Simulation summary

Task: estimate the r2SCAN meta-GGA result for CuNi₂ in P3̄m1, No. 164.
Answer: shear modulus μ 85 GPa